1. Mn2Pt6B [Fm-3m]: r²SCAN+SOC Mn orbital moment for magnetization along the a axis 0.011 Bohr magnetons, Pt orbital moment for magnetization along the a axis 0.011 Bohr magnetons
2. Nb2Cr3Mn [R-3m]: r²SCAN+SOC m_orb(Nb) for M ∥ [110] 0.002 Bohr magnetons, m_orb(Cr) for M ∥ [110] -0.018 Bohr magnetons
3. Sc3Co2Ni [P4/mmm]: r²SCAN+SOC Co orbital moment for magnetization along the c axis 0.038 Bohr magnetons, Ni orbital moment for magnetization along the c axis 0.009 Bohr magnetons, Co orbital moment for magnetization along the a axis 0.039 Bohr magnetons, Ni orbital moment for magnetization along the a axis 0.016 Bohr magnetons
4. V6CrFe [Cmmm]: r²SCAN+SOC Cr orbital moment for magnetization along the a axis -0.011 Bohr magnetons
5. CoPd2Au [R-3m]: r²SCAN+SOC Co orbital moment for magnetization along the c axis 0.115 Bohr magnetons, Pd orbital moment for magnetization along the c axis 0.023 Bohr magnetons, Co orbital moment for magnetization along the a axis 0.085 Bohr magnetons
6. Ti2VPt [P42/mmc]: r²SCAN+SOC V orbital moment for magnetization along the c axis -0.031 Bohr magnetons, V orbital moment for magnetization along the a axis -0.015 Bohr magnetons
7. HfZrMnCo [P4mm]: r²SCAN+SOC Mn orbital moment for magnetization along the a axis -0.019 Bohr magnetons, Co orbital moment for magnetization along the a axis 0.057 Bohr magnetons
8. TiCoRhSi [F-43m]: r²SCAN+SOC Ti orbital moment for magnetization along the a axis 0.007 Bohr magnetons, Co orbital moment for magnetization along the a axis 0.034 Bohr magnetons, Rh orbital moment for magnetization along the a axis 0.006 Bohr magnetons
9. Li3MnRhO6 [C2]: r²SCAN+SOC orbital moment μL of Mn for b-axis magnetisation -0.022 Bohr magnetons, orbital moment μL of Rh for b-axis magnetisation 0.127 Bohr magnetons, rhodium orbital moment m_orb for the [1 0 0.82] spin direction 0.074 Bohr magnetons
10. Zr6CrBi2 [P-62m]: r²SCAN+SOC Cr orbital moment for magnetization along the a axis -0.038 Bohr magnetons
11. Co2AlB2 [P4/mbm]: r²SCAN+SOC Co orbital moment for magnetization along the c axis 0.015 Bohr magnetons
12. NiPdCu [I4mm]: r²SCAN+SOC m_orb(Ni) for M ∥ [0 2 −3] 0.068 Bohr magnetons, m_orb(Pd) for M ∥ [0 2 −3] 0.018 Bohr magnetons, nickel orbital moment m_orb for the [0 1 0.04] spin direction 0.069 Bohr magnetons, palladium orbital moment m_orb for the [0 1 0.04] spin direction 0.015 Bohr magnetons